{"compound": "intermetallic Ca₂Ni₂Ir", "space_group": "C2/c, no. 15", "method": "DFT-r2SCAN", "Im ε_inter at ħω = 0.5 eV": 41, "Im ε_inter at ħω = 0.75 eV": 33, "Im ε_inter at ħω = 1 eV": 30, "Im ε_inter at ħω = 1.25 eV": 26, "Im ε_inter at ħω = 1.5 eV": 25, "Im ε_inter at ħω = 2 eV": 16}
{"compound": "Mg₂Zn₃Ge (magnesium zinc germanide)", "space_group": "R3̄m, no. 166", "method": "DFT-r2SCAN", "Im ε_inter at ħω = 0.5 eV": 44, "Im ε_inter at ħω = 0.75 eV": 65, "Im ε_inter at ħω = 1 eV": 80, "Im ε_inter at ħω = 1.25 eV": 47, "Im ε_inter at ħω = 1.5 eV": 35, "Im ε_inter at ħω = 2 eV": 25}
{"compound": "intermetallic W₇Mo₅", "space_group": "C2/m, no. 12", "method": "DFT-r2SCAN", "Im ε_inter at ħω = 0.5 eV": 23, "Im ε_inter at ħω = 0.75 eV": 25, "Im ε_inter at ħω = 1 eV": 21, "Im ε_inter at ħω = 1.25 eV": 18, "Im ε_inter at ħω = 1.5 eV": 20, "Im ε_inter at ħω = 2 eV": 29}
{"compound": "Mn₆AlSi (manganese aluminum silicide)", "space_group": "P4/mmm, no. 123", "method": "DFT-r2SCAN", "Im ε_inter at ħω = 3 eV": 17, "Im ε_inter at ħω = 5 eV": 9.3}
{"compound": "intermetallic ScZrIn₂", "space_group": "P4/mmm, no. 123", "method": "DFT-r2SCAN", "Im ε_inter at ħω = 0.5 eV": 33, "Im ε_inter at ħω = 0.75 eV": 28, "Im ε_inter at ħω = 1 eV": 16, "Im ε_inter at ħω = 1.25 eV": 15, "Im ε_inter at ħω = 1.5 eV": 16, "Im ε_inter at ħω = 2 eV": 17}
{"compound": "MgPt4Al3", "space_group": "Pmma", "method": "DFT-r2SCAN", "Im ε_inter at ħω = 0.5 eV": 46, "Im ε_inter at ħω = 0.75 eV": 54, "Im ε_inter at ħω = 1 eV": 51, "Im ε_inter at ħω = 1.25 eV": 24, "Im ε_inter at ħω = 1.5 eV": 19, "Im ε_inter at ħω = 2 eV": 13}
{"compound": "Ba₂Mg₄Ge₃Bi", "space_group": "P4̄m2, no. 115", "method": "DFT-r2SCAN", "Im ε_inter at ħω = 3 eV": 19, "Im ε_inter at ħω = 5 eV": 5.7}
{"compound": "intermetallic SrPt₅Ga₃", "space_group": "Cmcm, no. 63", "method": "DFT-r2SCAN", "Im ε_inter at ħω = 0.5 eV": 74, "Im ε_inter at ħω = 0.75 eV": 58, "Im ε_inter at ħω = 1 eV": 46, "Im ε_inter at ħω = 1.25 eV": 27, "Im ε_inter at ħω = 1.5 eV": 20, "Im ε_inter at ħω = 2 eV": 18}
{"compound": "Ta3NbW", "space_group": "C2/m", "method": "DFT-r2SCAN", "Im ε_inter at ħω = 3 eV": 18, "Im ε_inter at ħω = 5 eV": 19}
{"compound": "K", "space_group": "Cmcm, no. 63", "method": "DFT-r2SCAN", "Im ε_inter at ħω = 0.5 eV": 0.00, "Im ε_inter at ħω = 0.75 eV": 0.00, "Im ε_inter at ħω = 1 eV": 0.01, "Im ε_inter at ħω = 1.25 eV": 0.02, "Im ε_inter at ħω = 1.5 eV": 0.03, "Im ε_inter at ħω = 2 eV": 0.04}
{"compound": "intermetallic ZrNbW₆", "space_group": "P4/mmm, no. 123", "method": "DFT-r2SCAN", "Im ε_inter at ħω = 3 eV": 20, "Im ε_inter at ħω = 5 eV": 20}
{"compound": "Ca4MgZn3", "space_group": "R-3m", "method": "DFT-r2SCAN", "Im ε_inter at ħω = 0.5 eV": 42, "Im ε_inter at ħω = 0.75 eV": 15, "Im ε_inter at ħω = 1 eV": 7.3, "Im ε_inter at ħω = 1.25 eV": 4.8, "Im ε_inter at ħω = 1.5 eV": 4.3, "Im ε_inter at ħω = 2 eV": 12}